Computed values

ZnBe2S3 (Fdd2), (100) surface, ending in S over ZnBe2S; DFT (r2SCAN); offset of the empty surface band minimum below the bulk CBM 0.14 eV; tensile surface stress τ averaged over in-plane directions 0.4 N/m
monoclinic arsenic triselenide (No. 12), (001) facet, As-terminated, with Se beneath; r2SCAN+rVV10; offset of the empty surface band minimum below the bulk CBM 0.13 eV; tensile surface stress τ averaged over in-plane directions 0.2 N/m